BeCdSi2P4 (space group I-4), substitutional Dy impurity at the Cd site, in the growth that favours it most by r2SCAN with HSE06 band edges => defect formation energy E^f for a mid-gap Fermi level 2.11 eV
Zr3FeRh2 (space group P4/mmm) by r2SCAN => DOS at the Fermi level 0.71 per eV per atom
Cu3HfTe4 (space group P-43m) by r2SCAN+rVV10 => density of states at the Fermi energy including spin-orbit interaction 0.65 per eV per atom
Y2O2(O2) (space group C2/m), p-type transport by HSE06 with spin–orbit coupling => Seebeck coefficient α for a doping density of 1e+18/cm³ at 900 K 846 μV/K, Seebeck coefficient α for a doping density of 1e+19/cm³ at 900 K 648 μV/K, Seebeck coefficient α for a doping density of 1e+20/cm³ at 900 K 449 μV/K, Seebeck coefficient α for a doping density of 1e+21/cm³ at 900 K 254 μV/K
Rb4Th2(P2Se6)3 (space group P-1), Se vacancy, site 2i at 0.27 0.03 0.98, in the growth that favours it most by r2SCAN+rVV10 with HSE06 band edges (remark: further charges may be stable; From another starting structure this defect rearranged the whole cell, so a lower form exists, its energies are upper limits, and its levels may be wrong) => defect formation energy E^f for a mid-gap Fermi level 0.35 eV
KSbOSe (space group Cc) by r2SCAN+rVV10 => ΔE(VB1–VB2) 0.36 eV
KGeH (space group P2_1/m), at 300 K by r2SCAN+rVV10 => lattice thermal conductivity along the a axis within a single 100 nm grain 1.7 W/(m K), lattice thermal conductivity along the b axis within a single 100 nm grain 3.2 W/(m K), single-grain lattice thermal conductivity κl (c axis, 100 nm grain) 1.5 W/(m K)
KTl3Cu4O4 (space group C2) by r2SCAN+U => K0 28 GPa
K2PdO2 (space group Immm) by r2SCAN => magnitude of the O quadrupole coupling constant 5.14 MHz, highest pure quadrupole resonance frequency of oxygen 1.45 MHz
CsRbThBaS4 (space group P2/m) by MACE-MPA-0 (machine-learned potential) (remark: without LO-TO splitting) => maximum zone-center phonon frequency (no LO-TO splitting) 262 cm⁻¹
C3H12BiCl3N6S3 (space group Cc) by r2SCAN+rVV10 => EFG tensor eigenvalue Vzz for Bi -4.02 ×10²¹ V/m², EFG asymmetry parameter η at the Bi site 0.62, magnitude of the Bi quadrupole coupling constant 41.1 MHz, highest pure quadrupole resonance frequency of bismuth 6.62 MHz
Ca3MoN3 (space group P6_3/m) by r2SCAN => magnitude of the Mo quadrupole coupling constant 15.0 MHz, highest pure quadrupole resonance frequency of molybdenum 4.49 MHz, EFG tensor eigenvalue Vzz for N 3.91 ×10²¹ V/m², EFG asymmetry parameter η at the N site 0.60, magnitude of the N quadrupole coupling constant 1.93 MHz, highest pure quadrupole resonance frequency of nitrogen 1.74 MHz